ZrGeSi$_{4}$N$_{8}$ [I$\bar{4}$] was studied in BEEF-vdW, where its unit cell volume equals 307.1 Å³ and its number of atoms in the cell equals 28. NbPaK$_{2}$O$_{6}$ [Fm$\bar{3}$m] was studied in r²SCAN+rVV10, where its unit-cell volume equals 578.8 Å³ and its number of formula units Z equals 4. AlGa$_{5}$P$_{6}$ [P3m1] was studied in MACE-MPA-0 (machine-learned potential), where its unit cell volume equals 251.7 Å³ and its number of atoms in the cell equals 12. Within r²SCAN+rVV10, SnO$_{4}$C [Amm2] is found to have a volume of the conventional unit cell (12 atoms) of 115.6 Å³.